- Pt5Ag4 [I4/mmm]: DFT-r2SCAN unit cell volume 287.4 Å³, number of atoms in the cell 18
- triclinic Ge<sub>3</sub>Se<sub>4</sub>O<sub>2</sub> [P1]: DFT-HSE06 unit cell volume 211.3 Å³, number of atoms in the cell 9
- orthorhombic NbGa<sub>2</sub> [Cmcm]: DFT-r2SCAN unit cell volume 194.5 Å³, number of formula units Z 4
- trigonal TeAsBr [P3m1]: r²SCAN+D3(BJ) unit cell volume (3 atoms) 85.96 Å³
- monoclinic Sc<sub>4</sub>InN<sub>5</sub> [C2/m]: PET-OMat-S (machine-learned potential) unit cell volume 236.4 Å³, number of formula units Z 2
- orthorhombic Mn<sub>9</sub>Al [Pmc2<sub>1</sub>]: DFT-r2SCAN unit cell volume 292.8 Å³, number of atoms in the cell 20
- hexagonal PdTiN<sub>2</sub> [P6<sub>3</sub>/mmc]: DFT-PBEsol unit cell volume (Z = 2) 81.35 Å³
- Ge7C [P-43m]: DFT-r2SCAN unit cell volume 158.5 Å³, number of formula units Z 1, volume per atom 19.81 Å³
- γ-AlO(OH) [Cmc2<sub>1</sub>]: r²SCAN+rVV10 unit cell volume 126.7 Å³, number of atoms in the cell 16
- Rh2O3 [R-3c]: DFT-r2SCAN unit cell volume (hexagonal axes) 317.4 Å³, number of formula units Z 6, volume per atom 10.58 Å³
- Sc6Ir5Ge [Immm]: DFT-r2SCAN unit cell volume 406.3 Å³, number of atoms in the cell 24
- Hf3Ta2W2B6C4 [P-6m2]: DFT-r2SCAN unit cell volume 174.6 Å³, number of atoms in the cell 17
- orthorhombic AgRu<sub>2</sub>Al<sub>3</sub>In [Amm2]: PET-OMAD-S (machine-learned potential) unit cell volume 427.3 Å³, number of formula units Z 4
- tetragonal Pb₆Mg₂TeSSe₆ [#107]: DFT-r2SCAN unit cell volume (32 atoms) 896.6 Å³, volume per atom 28.02 Å³
- monoclinic GeHfO<sub>4</sub> [P2<sub>1</sub>/m]: SevenNet-l3i5 (machine-learned potential) (remark: doubtful) unit cell volume (12 atoms) 217.4 Å³
- rhombohedral Ti<sub>2</sub>AuC [R3m]: DFT-r2SCAN unit cell volume (hexagonal axes, 12 atoms) 166.4 Å³, volume per atom 13.87 Å³
- Cr8Al3B [P422]: DFT-r2SCAN unit cell volume (12 atoms) 142.6 Å³
- B2 RhIn: DFT-PBE unit cell volume 33.94 Å³, number of formula units Z 1, volume per atom 16.97 Å³
- tetragonal YScIn<sub>2</sub>N<sub>4</sub> [I-4m2]: PET-OMat-S (machine-learned potential) unit cell volume 210.7 Å³, number of atoms in the cell 16
- HfW2Ge3Si3 [I4mm]: DFT-PBEsol unit cell volume (18 atoms) 267.2 Å³
- trigonal Zr₂SSeTe₂ [P3m1]: optB88-vdW unit cell volume 165.8 Å³, number of atoms in the cell 6, volume per atom 27.63 Å³
- 1T-TiSe<sub>2</sub>: r²SCANh unit cell volume 69.66 Å³, number of formula units Z 1, volume per atom 23.22 Å³
- monoclinic TiTa<sub>2</sub>Nb<sub>2</sub>C<sub>4</sub> [Cm]: DFT-r2SCAN unit cell volume (18 atoms) 219.2 Å³
- hexagonal LiBa<sub>2</sub>CuAs<sub>2</sub> [P-6m2]: PET-MAD-S 1.6+D3(BJ) (machine-learned potential) unit cell volume (6 atoms) 152.2 Å³
- monoclinic HfZrGe<sub>2</sub>O<sub>8</sub> [Cm]: DFT-r2SCAN unit cell volume 293.3 Å³, number of formula units Z 2
- BaZrSnO5 [R3m]: DFT-r2SCAN unit cell volume (hexagonal axes, 96 atoms) 1342 Å³, volume per atom 13.98 Å³
- rhombohedral PbLaZnNbO<sub>6</sub> [R3]: DFT-HSE06 unit cell volume (hexagonal axes, Z = 3) 394.4 Å³
- ilmenite LiNbO<sub>3</sub>: rev-vdW-DF2 unit cell volume (hexagonal axes, Z = 6) 340.1 Å³
- Ag2ZrWO6 [R3]: DFT-HSE06 unit cell volume (hexagonal axes) 418.8 Å³, number of atoms in the cell 30
- CoOsSb4 [C2/m]: DFT-r2SCAN unit cell volume 501.1 Å³, number of atoms in the cell 24, volume per atom 20.88 Å³
- rhombohedral CsRbSn<sub>2</sub>O<sub>3</sub> [R-3m]: DFT-HSE06 unit cell volume (hexagonal axes) 534.4 Å³, number of formula units Z 3, volume per atom 25.45 Å³
- cubic RbKMnF<sub>6</sub> [F-43m]: r²SCAN+U unit cell volume 664.6 Å³, number of formula units Z 4